According to PBEsol, InAuS (space group R-3m) has a conventional cell volume (hexagonal axes, 36 atoms) of 854.7 Å³.
According to PBEsol, Sc2TaNbN4O2 (space group Pm, monoclinic) has a conventional cell volume of 119.1 Å³ and a number of formula units Z of 1.
At the LDA level, BeHgS2 (space group P-4m2, tetragonal) shows a unit cell volume (4 atoms) of 74.47 Å³ and a volume per atom of 18.62 Å³.
At the r2SCAN level, Ca4Sn2SeS7 (space group Pm, monoclinic) shows a cell volume V of 325.9 Å³ and a number of formula units Z of 1.